Within hybrid DFT (HSE06), AgScW2O8 in C2/c, No. 15 is found to have an optical permittivity ε_opt of 4.65, an index of refraction (n) of 2.16, a n_max − n_min of 0.126, a sub-bandgap reflectance of 0.134 and an electronic part of the polarisability (α_el) of 19.4 Å³ per formula unit.